Calculated properties

1. CrDyTeO<sub>6</sub> [No. 163]: r2SCAN+U net magnetisation without the 4f contribution 0.00 μB per formula unit
2. Dy6Co2Al [Immm]: r²SCAN net magnetisation without the 4f contribution 0.00 μB per formula unit
3. Cs2HoNp3O12 [R-3m]: r²SCAN (remark: 4f levels left out) net magnetisation without the 4f contribution 2 μB per formula unit, magnetization excluding 4f moments 0.069 T, degree of spin polarisation at the Fermi energy in per cent (4f moments omitted) 100